Computed values

Compound  Space group  Method  Result
Pb5Zr3Hf2O15  R3m  DFT-PBE  cell volume V (hexagonal axes) 1116 Å³; number of atoms in the cell 75; volume per atom 14.87 Å³
PbGe₃O₈  P2/m, no. 10  r2SCAN+rVV10  volume of the unit cell 123.9 Å³; number of atoms in the cell 12